Computed values

1. 1T-niobium(IV) telluride [P-3m1]: PBE+D3(BJ) unit-cell volume (3 atoms) 75.11 Å³
2. ScInAlGaO6 [R3]: DFT-PBE unit-cell volume (hexagonal axes) 325.4 Å³, number of atoms in the cell 30
3. TiSi4C5 [P3m1]: GFN1-xTB (tight binding) unit-cell volume (Z = 1) 112.9 Å³, volume per atom 11.29 Å³
4. Mg5CdSSe5 [P31m]: DFT-PBEsol unit-cell volume (Z = 1) 310.2 Å³
5. VCoGe [F-43m]: DFT-PBEsol unit-cell volume (12 atoms) 161.6 Å³, volume per atom 13.46 Å³
6. RaSi7N10 [Pc]: DFT (r2SCAN) unit-cell volume (36 atoms) 429.5 Å³, volume per atom 11.93 Å³
7. tetragonal strontium titanium oxide [I4/mcm]: PET-OMat-S (machine-learned potential) unit-cell volume 244.7 Å³, number of atoms in the cell 20, volume per atom 12.23 Å³
8. antimony tritelluride [P-3m1]: optB86b-vdW unit-cell volume (5 atoms) 167.0 Å³, volume per atom 33.40 Å³
9. La2SeSO6Cl2 [Pm]: DFT (r2SCAN) unit-cell volume 277.8 Å³, number of atoms in the cell 12
10. MnFePdNi [P4mm]: PET-OMat-S (machine-learned potential) unit-cell volume (Z = 1) 52.24 Å³
11. RuSi2P4 [P1]: DFT (r2SCAN) unit-cell volume 114.1 Å³, number of atoms in the cell 7
12. K2HgSnTe4 [I-42m]: DFT (r2SCAN) unit-cell volume (Z = 2) 562.6 Å³
13. ZnIn2GeN4 [Pm]: optB86b-vdW unit-cell volume (8 atoms) 110.7 Å³
14. zinc tin diphosphide [R3m]: DFT (r2SCAN) unit-cell volume (hexagonal axes) 271.6 Å³, number of atoms in the cell 12
15. Ba2LaNbO6 [C2/m]: PET-MAD-S 1.6 (machine-learned potential) unit-cell volume (Z = 2) 323.2 Å³
16. lead zirconate titanate 50/50 [Pmm2]: DFT (r2SCAN) unit-cell volume 138.4 Å³, number of atoms in the cell 10
17. Sn2BrF3 [P-3m1]: r2SCAN+rVV10 unit-cell volume (6 atoms) 127.3 Å³
18. PtIn5 [P21/m]: DFT (r2SCAN) unit-cell volume (12 atoms) 282.1 Å³
19. BaPdH6 [R-3m]: DFT (r2SCAN) unit-cell volume (hexagonal axes, 24 atoms) 290.2 Å³
20. InGaAl4N2P4 [Cm]: hybrid DFT (HSE06) unit-cell volume 419.0 Å³, number of atoms in the cell 24, volume per atom 17.46 Å³
21. IrPd [P4/mmm]: DFT (r2SCAN) unit-cell volume 28.94 Å³, number of atoms in the cell 2
22. TaSnSe2S2 [Pm]: PBE+D3(BJ) unit-cell volume 138.3 Å³, number of atoms in the cell 6
23. Sr2In2PAs [P-6m2]: hybrid DFT (HSE06) unit-cell volume (6 atoms) 172.6 Å³
24. HfZr2N3 [Immm]: SevenNet-l3i5 (machine-learned potential) unit-cell volume (12 atoms) 144.7 Å³